First-principles data

1. AcCrS3 in Imma: r²SCAN+rVV10 total magnetic moment per formula unit 0.00 μB
2. BaSr2(AsO4)2 in R-3m: DFT (r2SCAN) total magnetic moment per formula unit 0.00 μB
3. KVOTe in Pmm2: hybrid DFT (HSE06) (remark: another spin order may be lower) total magnetic moment per formula unit 2.33 μB
4. WMoSe4 (tungsten molybdenum selenide) in Pmma: HSE06+D3 total magnetic moment per formula unit 0.00 μB
5. BaYCuTe3 (barium yttrium copper telluride) in Cmcm: hybrid DFT (HSE06) total magnetic moment per formula unit 0.00 μB
6. K2Ta2WO9 (potassium tantalum tungsten oxide) in P4mm: DFT (r2SCAN) total magnetic moment per formula unit 0.00 μB
7. Ti2V8MnBi5 intermetallic in I422: DFT-PBE (remark: another spin order may be lower) total magnetic moment per formula unit 0.90 μB
8. FeMoCo16 intermetallic in C2/m: BEEF-vdW (remark: doubtful; another spin order may be lower) total magnetic moment per formula unit 24.87 μB